[GGA-PBEsol] K2PdC2 (P-3m1), +0.5% uniaxial strain along [0001]: average transverse strain = -0.097 %
[r2SCAN+rVV10] Cs₂PtTe (P-3m1): atomic volume = 41.1 A^3/atom
[PBEsol with the coupling to phonons] YbCu₄Cd (F-43m): Sommerfeld coefficient = 12.80 mJ/(mol K²)
[r²SCAN] La₆PbBi (Fm-3m): logarithmic moment ω_log of the Eliashberg spectral function at the r2SCAN level = 6.1 meV, r2SCAN London penetration depth λ_L in the clean limit = 74 nm, intrinsic coherence length ξ_0 from r²SCAN = 26 nm, spread of SC gap Δ(k) over the FS, r2SCAN = 22 %, λ⟨ω²⟩ (r2SCAN) = 75 meV², defect-free depairing current density j_dp = 71 MA/cm²
[r²SCAN] ZrVSi (P4/nmm) (remark: the magnetic order is undecided): largest site-resolved magnetic moment = 0.32 μB, saturation magnetic polarisation J_s = 0.00 T, magnitude of the spin polarization at the Fermi level = 0.0 %, energetic preference for ferromagnetism over the lowest-lying alternative ordering = 0.0 meV per magnetic atom
[r2SCAN+U] MgCrMoO₄ (P4₁22): atomic volume = 11.2 A^3/atom
[r²SCAN] BaHBO2 (P21/c): magnetic moment = 0.00 Bohr magnetons per atom
[r²SCAN] SnSbTe (P-3m1): ΔH_f = -0.16 eV atom⁻¹
[PET-OMAD-S (machine-learned potential)] CdHgSe₂ (P-4m2): minimum optical phonon frequency ω_min at the Γ point (imaginary modes negative) = 26.07 cm-1
[r²SCAN] TlReO₄ (thallium perrhenate) (Pnma): theoretical density = 6.82 g cm⁻³, energy relative to the most stable decomposition products = 22 meV/atom, cohesion energy = 5.14 eV atom⁻¹; vs measured: TlReO4 (phase not stated): density = 6.89 g/cm³
[GW (G₀W₀@PBE)] half-Heusler hafnium nickel tin: computed lowest direct band-gap energy E_dir = 1.888 eV
[LDA+U] LiTiTe2 (P-3m1): DOS within ~0.2 eV of E_F = 0.280 states/eV per atom, average Fermi velocity = 2.013 10⁵ m/s, spin polarization around the Fermi energy = 96.44 %, largest single-site spin moment (m_max) = 0.907 μB